DFT results

When tetragonal Ba₂CaIn₃Pt₄ in P4̄m2 is calculated with r²SCAN, the real part of the dielectric constant at a wavelength of 633 nm is -5.3 and the imaginary permittivity ε″ at 633 nm is 12.
We ran r²SCAN+rVV10 on monoclinic CsHf₂SeTe₃ in P2₁/m and found that its volumetric mass density is 6.36 g cm⁻³, its energy above the convex hull of competing phases is 17 meV per atom, its energy of cohesion is 4.67 eV per atom and its DOS(EF) is 0.36 per eV per atom.
We ran r²SCAN+rVV10 on monoclinic Rb₃Sc₂Se₆Ti in C2/m and found that its cell volume per atom is 26.6 Å3/atom.
When monoclinic AsGeSe₂Th₄ in P2/m is calculated with r²SCAN+rVV10, the bulk resistivity times mean free path along the axis where the product is largest is 14.7 ×10⁻¹⁶ Ω m².
When cubic GeTe(100)/tetragonal HgCdTe₂(001) [zincblende (100)] is calculated with r²SCAN+rVV10 with HSE06 band edges, the band offset VBM(film) − VBM(substrate) is 0.730 eV and the band offset CBM(film) − CBM(substrate) is 0.579 eV.
We ran r²SCAN + SOC on LaInTe2 in Amm2 (remark: The undoped crystal's own electrons and holes change the coefficient by 10 μV/K or more up to 10¹⁹ per cm³ at 600 K and up to 10²⁰ at 900 K, and the second set's often at heavier doping and lower temperature too. Those values, of which some even have their sign reversed, hang on the gap, and on giving electrons and holes the same relaxation time. r2SCAN usually makes a gap too narrow. HSE06 gives these bands a gap of 0.41 eV) and found that its undoped electrical conductivity over relaxation time along the a axis at 300 K is 0.032 ×10¹⁸ per Ω m s, its undoped electrical conductivity over relaxation time along the a axis at 600 K is 1.1 ×10¹⁸ per Ω m s, its undoped electrical conductivity over relaxation time along the a axis at 900 K is 4.2 ×10¹⁸ per Ω m s, its σbb/τ at zero doping and T = 300 K is 0.013 ×10¹⁸ per Ω m s, its σbb/τ at zero doping and T = 600 K is 0.56 ×10¹⁸ per Ω m s and its σbb/τ at zero doping and T = 900 K is 2.6 ×10¹⁸ per Ω m s.
We ran r²SCAN+rVV10 with HSE06 band edges on I replacing Se in hexagonal Rb₂Se₂ in P6̄2m (site 4h at 1/3 2/3 0.2) (remark: further charges may be stable) and found that its N_unpaired (q = 0) is 1 and its N_unpaired (q = -1) is 0.00.
We ran r²SCAN on Ag2NiCr3Se8 in R-3m and found that its average vibrational frequency of the silver atoms is 99 cm^-1, its average vibrational frequency of the nickel atoms is 199 cm^-1, its average vibrational frequency of the chromium atoms is 211 cm^-1 and its average vibrational frequency of the selenium atoms is 152 cm^-1.
We ran r²SCAN + SOC on holes in tetragonal Br₅CdCs₃ in I4/mcm (remark: The holes are so heavy that they may hop rather than move in bands, which the calculation assumes) and found that its thermoelectric power (TEP) at 900 K with doping of 1e+18 per cubic centimetre is 779 uV/K, its thermoelectric power (TEP) at 900 K with doping of 1e+19 per cubic centimetre is 581 uV/K, its thermoelectric power (TEP) at 900 K with doping of 1e+20 per cubic centimetre is 382 uV/K and its thermoelectric power (TEP) at 900 K with doping of 1e+21 per cubic centimetre is 177 uV/K.
When monoclinic GeMoO₂ in C2/m (-2% biaxial strain in the (010) plane) is calculated with r²SCAN, the maximum distance from Mo to its first-shell neighbors is 2.097 angstrom and the out-of-plane strain ε⊥ for the (010) orientation is 1.239 %.
When monoclinic BiGeSeTe₂ in C2 is calculated with r²SCAN+D3(BJ), the frequency of the lowest Γ-point optical mode (negative values denote imaginary frequencies) is 25.50 cm^-1.
When Hf2Cr3Fe in C2/m is calculated with r²SCAN, the Vzz(Hf) is -3.85 ×10²¹ V/m², the Hf-site field-gradient asymmetry parameter is 0.59, the absolute value of the nuclear quadrupole coupling constant of hafnium is 314 MHz, the frequency of the uppermost Hf NQR line is 64.8 MHz, the Vzz(Fe) is -4.99 ×10²¹ V/m² and the Fe-site field-gradient asymmetry parameter is 0.85.
We ran r²SCAN with HSE06 band edges on a vacant Bi site in half-Heusler yttrium palladium bismuthide in F4̄3m (in the growth that favours it most) and found that its ΔHf (EF = E_VBM + Eg/2) is 2.96 eV.
We ran r²SCAN+rVV10 on monoclinic C₈H₁₆Au₂N₈Zn in C2/m and found that its ratio of bulk modulus to shear modulus is 3.05, its speed of longitudinal sound waves is 2.64 km/s, its shear wave velocity is 1.26 km/s, its average elastic wave velocity vm is 1.42 km/s, its Debye temperature θD is 194 K and its minimum lattice contribution to the thermal conductivity is 0.61 W/mK.
We ran HSE06 + SOC on conduction electrons in monoclinic Ba₂CaSe₄Sr in P2/m and found that its maximum S²σ/τ at 300 K is 9.6 ×10¹⁰ W/(m K² s), its maximum S²σ/τ at 600 K is 28 ×10¹⁰ W/(m K² s) and its maximum S²σ/τ at 900 K is 51 ×10¹⁰ W/(m K² s).
When tetragonal Nb₃Si₂ in P4/mbm (at 15 GPa) is calculated with r²SCAN, the cell volume per atom is 14.9 Å3/atom.
When LaTaO4 in P2/c is calculated with r²SCAN, the bulk modulus is 146 GPa.
When SnPt3Te8 in C2/m is calculated with optB88-vdW, the formation energy per atom is -0.26 eV per atom.
When Rb2IrCl4F2 in C2/m is calculated with r²SCAN+rVV10, the per-atom electron population of the occupied Rb(4p) states is 6.0, the normalized first moment of the occupied Rb 4p projected density of states about the VBM is -9.44 eV, the per-atom electron population of the occupied Ir(5d) states is 6.8, the normalized first moment of the occupied Ir 5d projected density of states about the VBM is -3.29 eV, the per-atom electron population of the occupied Cl(3p) states is 5.4 and the normalized first moment of the occupied Cl 3p projected density of states about the VBM is -2.73 eV.
We ran r²SCAN on hexagonal P₇Ta₁₂ in P6̄ and found that its real part of the dielectric constant at a wavelength of 633 nm is -0.07 and its imaginary permittivity ε″ at 633 nm is 29.
When La5AlTe4 in I4/m is calculated with r²SCAN, the volumetric mass density is 5.96 g cm⁻³, the energy above the convex hull of competing phases is 7 meV per atom, the energy of cohesion is 4.79 eV per atom and the DOS(EF) is 0.45 per eV per atom.
When SrPdIn2 in Cmcm is calculated with r²SCAN, the λ_dip (reflectance) is 610 nm and the minimum reflectance of the dip is 50 %.
When hexagonal AcFTe in P6₃/mmc is calculated with r²SCAN+rVV10, the per-atom electron population of the occupied Ac(6d) states is 1.5, the normalized first moment of the occupied Ac 6d projected density of states about the VBM is -3.48 eV, the per-atom electron population of the occupied Ac(5f) states is 0.4, the normalized first moment of the occupied Ac 5f projected density of states about the VBM is -3.27 eV, the per-atom electron population of the occupied Te(5s) states is 1.6 and the normalized first moment of the occupied Te 5s projected density of states about the VBM is -9.87 eV.
When rhombohedral AuCuPd₂ in R3m is calculated with r²SCAN, the average QTAIM atomic volume of Pd is 15.5 Å3, the average QTAIM atomic volume of Cu is 11.7 Å3 and the average QTAIM atomic volume of Au is 16.8 Å3.